According to MACE-MPA-0 (machine-learned potential), α-TiO in C2/m, #12 has a unit cell volume of 216.9 Å³ and a number of formula units Z of 10.

At the DFT (PBEsol) level, AgCu$_2$AsTe$_4$ in I$\bar{4}$2m, #121 shows a unit-cell volume (16 atoms) of 436.6 Å³.

According to WC, GaAl$_3$N$_4$ in P$\bar{4}$3m, #215 has a unit-cell volume of 85.99 Å³, a number of formula units Z of 1 and a volume per atom of 10.75 Å³.

According to PET-OMAD-S (machine-learned potential), GeSi$_8$C in Imm2, #44 has a conventional cell volume of 359.1 Å³ and a number of formula units Z of 2.

According to DFT (r2SCAN), YPtGa$_4$ in Cmcm, #63 has a unit cell volume of 435.4 Å³, a number of formula units Z of 4 and a volume per atom of 18.14 Å³.

According to DFT (PBE), B2 ZrRu has a volume of the unit cell (2 atoms) of 34.88 Å³.

At the DFT (PBEsol) level, W$_3$B in Cmcm, #63 shows a cell volume V of 210.0 Å³, a number of atoms in the cell of 16 and a volume per atom of 13.12 Å³.

According to SevenNet-0 (machine-learned potential), Cs$_2$BaV$_4$O$_{12}$ in P4/mmm, #123 has a unit cell volume of 395.2 Å³ and a number of atoms in the cell of 19.

At the PET-OMat-S+D3(BJ) (machine-learned potential) level, InGa$_2$Al$_2$N$_5$ in Cm, #8 shows a cell volume (20 atoms) of 235.8 Å³.

At the rVV10 level, Hf$_2$SSe$_2$Te in P3m1, #156 shows a unit cell volume (6 atoms) of 157.7 Å³.

At the DFT (PBE) level, SnH in P4$_2$/mmc, #131 shows a unit cell volume of 68.66 Å³ and a number of atoms in the cell of 4.

According to DFT (r2SCAN), alpha-Li$_3$N has a unit cell volume (4 atoms) of 43.52 Å³.